At the r2SCAN level, Zr3NbAl2 [P-3m1] (remark: metallic, and in good metals electrons carry most of the heat) shows a bulk/shear modulus ratio of 1.93, a compressional wave velocity of 5.81 km/s, a S-wave velocity V_S of 3.22 km/s, a mean sound speed of 3.59 km/s, a characteristic Debye temperature Θ of 395 K and a minimum lattice thermal conductivity of 0.94 W/mK.

At the r2SCAN+U level, Fe₂GeO₅ [Cmcm, orthorhombic] shows a bulk/shear modulus ratio of 2.52, a compressional wave velocity of 7.78 km/s, a S-wave velocity V_S of 3.97 km/s, a mean sound speed of 4.44 km/s, a characteristic Debye temperature Θ of 594 K and a minimum lattice thermal conductivity of 1.8 W/mK.

At the r2SCAN level, Y₂O₂Te [Fddd, orthorhombic] shows a bulk/shear modulus ratio of 2.48, a compressional wave velocity of 5.33 km/s, a S-wave velocity V_S of 2.73 km/s, a mean sound speed of 3.06 km/s, a characteristic Debye temperature Θ of 342 K and a minimum lattice thermal conductivity of 0.85 W/mK.

According to r2SCAN, Ga₄Ru₃Ni [Pmmm, orthorhombic] (remark: metallic, and in good metals electrons carry most of the heat) has a bulk/shear modulus ratio of 2.10, a compressional wave velocity of 5.84 km/s, a S-wave velocity V_S of 3.15 km/s, a mean sound speed of 3.51 km/s, a characteristic Debye temperature Θ of 443 K and a minimum lattice thermal conductivity of 1.2 W/mK.

According to r2SCAN, Ga₃Pt₂Sc₂Si [Cm, monoclinic] (remark: metallic, and in good metals electrons carry most of the heat) has a bulk/shear modulus ratio of 1.98, a compressional wave velocity of 5.06 km/s, a S-wave velocity V_S of 2.78 km/s, a mean sound speed of 3.09 km/s, a characteristic Debye temperature Θ of 362 K and a minimum lattice thermal conductivity of 0.91 W/mK.

At the r2SCAN level, Cr8Fe [I4/mmm] (remark: metallic, and in good metals electrons carry most of the heat) shows a bulk/shear modulus ratio of 0.96, a compressional wave velocity of 6.38 km/s, a S-wave velocity V_S of 4.22 km/s, a mean sound speed of 4.61 km/s, a characteristic Debye temperature Θ of 589 K and a minimum lattice thermal conductivity of 1.5 W/mK.

According to r2SCAN, Ag₄LaCa₂Ba [R3̄m, rhombohedral] (remark: metallic, and in good metals electrons carry most of the heat) has a bulk/shear modulus ratio of 2.33, a compressional wave velocity of 3.04 km/s, a S-wave velocity V_S of 1.59 km/s, a mean sound speed of 1.78 km/s, a characteristic Debye temperature Θ of 174 K and a minimum lattice thermal conductivity of 0.37 W/mK.

According to r2SCAN, AgIr₂Sc₄ [R3̄m, rhombohedral] (remark: metallic, and in good metals electrons carry most of the heat) has a bulk/shear modulus ratio of 2.92, a compressional wave velocity of 4.60 km/s, a S-wave velocity V_S of 2.23 km/s, a mean sound speed of 2.51 km/s, a characteristic Debye temperature Θ of 278 K and a minimum lattice thermal conductivity of 0.70 W/mK.

According to r2SCAN+rVV10, C₆H₁₂N₄OS [P1̄, triclinic] has a bulk/shear modulus ratio of 2.12, a compressional wave velocity of 4.31 km/s, a S-wave velocity V_S of 2.32 km/s, a mean sound speed of 2.59 km/s, a characteristic Debye temperature Θ of 372 K and a minimum lattice thermal conductivity of 1.2 W/mK.

According to r2SCAN, Sc3AsS [Pnma] (remark: metallic, and in good metals electrons carry most of the heat) has a bulk/shear modulus ratio of 1.55, a compressional wave velocity of 6.27 km/s, a S-wave velocity V_S of 3.70 km/s, a mean sound speed of 4.10 km/s, a characteristic Debye temperature Θ of 456 K and a minimum lattice thermal conductivity of 1.1 W/mK.

According to r2SCAN, YZrZn4 [Pmmm] (remark: metallic, and in good metals electrons carry most of the heat) has a bulk/shear modulus ratio of 1.61, a compressional wave velocity of 5.02 km/s, a S-wave velocity V_S of 2.93 km/s, a mean sound speed of 3.25 km/s, a characteristic Debye temperature Θ of 367 K and a minimum lattice thermal conductivity of 0.87 W/mK.

At the r2SCAN level, RhBi₂AgO₆ [R3, rhombohedral] shows a bulk/shear modulus ratio of 3.71, a compressional wave velocity of 4.25 km/s, a S-wave velocity V_S of 1.89 km/s, a mean sound speed of 2.13 km/s, a characteristic Debye temperature Θ of 263 K and a minimum lattice thermal conductivity of 0.77 W/mK.